monoclinic NbSrRbS4 in P21/m
functional: HSE06
calculated least direct gap: 3.07 eV
calculated band gap with spin-orbit coupling: 3.06 eV

NaTlBr4 in Cmcm
functional: r2SCAN+SOC
valence spin splitting: 0.00 meV
valence spin splitting coefficient α: 0.00 eV Å
conduction spin splitting: 0.00 meV
conduction spin splitting coefficient α: 0.00 eV Å

monoclinic Co2La8C in C2/m
functional: r2SCAN
elastic constant (C44): 6.2 GPa
elastic constant (C55): 17.9 GPa
elastic constant (C66): 7.6 GPa
elastic constant (C15): -10.4 GPa
elastic constant (C25): -6.8 GPa
elastic constant (C35): -2.8 GPa

Cr4Ga in I4/m
functional: r2SCAN
shear modulus: 114 GPa
Young's modulus: 252 GPa
Poisson ratio: 0.11
density: 6.96 g/cm³
hydrostatic bulk modulus: 106 GPa
universal anisotropy index: 0.21

cubic Bi2Ni in Pa-3
functional: MACE-MPA-0 (machine-learned potential)
longitudinal speed of sound in a polycrystal: 2.857 km/s
transverse speed of sound in a polycrystal: 1.397 km/s
elastic Debye temperature: 162.3 K

trigonal BiMg2BaSb in P3m1, at 600 K
functional: r2SCAN+rVV10
frequency below which heat is carried in 100 nm grains (50%): 49 cm-1
frequency below which heat is carried in 100 nm grains (90%): 83 cm-1

PdNiSi4 in R-3m
functional: r2SCAN
density of states within about 0.2 eV of the Fermi level: 0.314 states/eV per atom

ferroelectric NbLiO3
functional: r2SCAN
depth of the self-trapped hole's level: 2.10 eV
hole self-trapping energy: 0.728 eV

monoclinic ordered W0.5Mo0.5Te2 in Cm
functional: r2SCAN+rVV10
bulk modulus: 40 GPa

Pt5RhTe12 in C2/m
functional: r2SCAN+rVV10
states at Fermi level with spin-orbit coupling: 0.15 per eV per atom

CrPt2Zn in I4/mmm
functional: r2SCAN
elastic constant (C11): 277 GPa
elastic constant (C12): 161 GPa
elastic constant (C13): 152 GPa
elastic constant (C33): 281 GPa
elastic constant (C44): 108 GPa
elastic constant (C66): 135 GPa

melt-quenched amorphous SiCN:H (45 at.% Si, 23 at.% C, 11 at.% N and 21 at.% H, 2.408 g/cc)
functional: r2SCAN+rVV10
remark: a learned potential made the glass
pressure: -2.4 GPa

melt-quenched amorphous GeSbSe (atomic ratio Ge:Sb:Se = 5:39:56)
functional: r2SCAN+rVV10
remark: a learned potential made the glass; this method failed its lab check; its conductivities tend to be low
Allen-Feldman thermal conductivity at 300 K: 0.165 W/(m K)
thermal diffusivity at 300 K: 0.127 mm²/s

Sb2S3 in C2/m, S on Sb's site, site 4i at 0.01 0 0.29
functional: r2SCAN+rVV10 with HSE06 band edges
remark: further charges may be stable
transition level above valence band (+1/-1): 0.65 eV
transition level below conduction band (+1/-1): 1.11 eV

monoclinic NH4ScAs2O7 in P21/c, V_{O} center, site 4e at 0.01 0.52 0.27
functional: r2SCAN with HSE06 band edges
remark: further charges may be stable; The perfect crystal gains by a distortion that a defect or a carrier set off in another calculation, so it is probably unstable at 0 K, and these numbers are for the undistorted form
transition level above valence band (+2/0): 2.20 eV
transition level below conduction band (+2/0): 3.69 eV

HfPd12In3 in P4/mmm
functional: r2SCAN
absorption of a small sphere in water (400 to 700 nm): 14 μm²/μm³
absorption of a small sphere in water (700 to 1350 nm): 4.5 μm²/μm³